crystal, space group, theory, result
RhZr6Ge2, #189, r2SCAN meta-GGA, "ħω_p (intraband, unscreened) 3.23 eV; minimum Drude plasma frequency over polarization directions 2.51 eV; ħω of the lowest plasmon 17.07 eV; quasi-static Q_LSPR (−ε_1/ε_2) at 633 nm 0.03; solar absorptance of an opaque sample 42 %; visible transmittance T_vis at a film thickness of 10 nm 23 %"
ZrBeTe, #65, r²SCAN+rVV10, "ħω_p (intraband, unscreened) 3.10 eV; minimum Drude plasma frequency over polarization directions 1.09 eV; ħω of the lowest plasmon 17.16 eV; solar absorptance of an opaque sample 60 %; visible transmittance T_vis at a film thickness of 10 nm 39 %; spectral width of the indefinite-permittivity range 0.29 eV"
AuFe4, #87, r2SCAN meta-GGA, "ħω_p (intraband, unscreened) 6.39 eV; ħω of the lowest plasmon 13.10 eV; quasi-static Q_LSPR (−ε_1/ε_2) at 633 nm 0.45; solar absorptance of an opaque sample 34 %; visible transmittance T_vis at a film thickness of 10 nm 28 %; spectral width of the indefinite-permittivity range 0.00 eV"
SnSbTe4, C2/m, r²SCAN+rVV10, "ħω_p (intraband, unscreened) 5.67 eV; minimum Drude plasma frequency over polarization directions 2.50 eV; ħω of the lowest plasmon 16.57 eV; quasi-static Q_LSPR (−ε_1/ε_2) at 633 nm 0.25; solar absorptance of an opaque sample 33 %"
Ga3Ag4MgCa2, #115, r2SCAN meta-GGA, "ħω_p (intraband, unscreened) 5.82 eV; minimum Drude plasma frequency over polarization directions 5.37 eV; ħω of the lowest plasmon 10.91 eV; quasi-static Q_LSPR (−ε_1/ε_2) at 633 nm 1.8; solar absorptance of an opaque sample 23 %; visible transmittance T_vis at a film thickness of 10 nm 43 %"
WNi2Rh, Pmmn, r2SCAN meta-GGA, "ħω_p (intraband, unscreened) 3.54 eV; minimum Drude plasma frequency over polarization directions 2.75 eV; ħω of the lowest plasmon 15.06 eV; solar absorptance of an opaque sample 37 %; visible transmittance T_vis at a film thickness of 10 nm 9 %; spectral width of the indefinite-permittivity range 0.00 eV"
Sr3O2F, Cmcm, r2SCAN meta-GGA, "ħω_p (intraband, unscreened) 1.77 eV; minimum Drude plasma frequency over polarization directions 1.00 eV; ħω of the lowest plasmon 1.61 eV; interband absorption edge 4.79 eV; transparency bandwidth above the plasmon resonance 3.18 eV; solar absorptance of an opaque sample 72 %"
SnNb12Sb3, #47, r2SCAN meta-GGA, "ħω_p (intraband, unscreened) 2.39 eV; minimum Drude plasma frequency over polarization directions 2.25 eV; ħω of the lowest plasmon 20.01 eV; solar absorptance of an opaque sample 40 %; visible transmittance T_vis at a film thickness of 10 nm 16 %; spectral width of the indefinite-permittivity range 0.00 eV"
Zn3PtBa, #74, r2SCAN meta-GGA, "ħω_p (intraband, unscreened) 2.78 eV; minimum Drude plasma frequency over polarization directions 2.30 eV; ħω of the lowest plasmon 10.91 eV; solar absorptance of an opaque sample 48 %; visible transmittance T_vis at a film thickness of 10 nm 38 %; spectral width of the indefinite-permittivity range 0.00 eV"
AgMg3, #185, r2SCAN meta-GGA, "ħω_p (intraband, unscreened) 5.90 eV; minimum Drude plasma frequency over polarization directions 5.36 eV; ħω of the lowest plasmon 9.83 eV; quasi-static Q_LSPR (−ε_1/ε_2) at 633 nm 0.96; solar absorptance of an opaque sample 22 %; visible transmittance T_vis at a film thickness of 10 nm 18 %"
Pt3PdBa2As4, #115, r2SCAN meta-GGA, "ħω_p (intraband, unscreened) 4.04 eV; minimum Drude plasma frequency over polarization directions 2.05 eV; ħω of the lowest plasmon 12.88 eV; quasi-static Q_LSPR (−ε_1/ε_2) at 633 nm 0.46; solar absorptance of an opaque sample 45 %; visible transmittance T_vis at a film thickness of 10 nm 48 %"
Ca6RhAg5, Cmmm, r2SCAN meta-GGA, "ħω_p (intraband, unscreened) 5.23 eV; minimum Drude plasma frequency over polarization directions 5.16 eV; ħω of the lowest plasmon 10.45 eV; quasi-static Q_LSPR (−ε_1/ε_2) at 633 nm 1.2; solar absorptance of an opaque sample 29 %; visible transmittance T_vis at a film thickness of 10 nm 46 %"
In3Mg2Ca3, #71, r2SCAN meta-GGA, "ħω_p (intraband, unscreened) 3.92 eV; minimum Drude plasma frequency over polarization directions 3.49 eV; ħω of the lowest plasmon 11.12 eV; quasi-static Q_LSPR (−ε_1/ε_2) at 633 nm 0.32; solar absorptance of an opaque sample 36 %; visible transmittance T_vis at a film thickness of 10 nm 22 %"
Pd2Mg2CaAs2, #166, r2SCAN meta-GGA, "ħω_p (intraband, unscreened) 3.50 eV; minimum Drude plasma frequency over polarization directions 3.41 eV; ħω of the lowest plasmon 14.22 eV; solar absorptance of an opaque sample 58 %; visible transmittance T_vis at a film thickness of 10 nm 42 %; spectral width of the indefinite-permittivity range 0.00 eV"
Co2MnNb, #225, r2SCAN meta-GGA, "ħω_p (intraband, unscreened) 3.91 eV; ħω of the lowest plasmon 9.85 eV; solar absorptance of an opaque sample 47 %; visible transmittance T_vis at a film thickness of 10 nm 16 %; absorptive part ε_2 of the interband dielectric function averaged from 800 to 2500 nm 20"
AuNiHf4P2, #6, r2SCAN meta-GGA, "ħω_p (intraband, unscreened) 2.99 eV; minimum Drude plasma frequency over polarization directions 1.82 eV; ħω of the lowest plasmon 18.49 eV; solar absorptance of an opaque sample 50 %; visible transmittance T_vis at a film thickness of 10 nm 33 %; spectral width of the indefinite-permittivity range 0.00 eV"